Computed values

AgGa4P3Se2 in I-4m2 was studied in r2SCAN+rVV10, where its formation energy from the elements equals -0.50 eV atom⁻¹.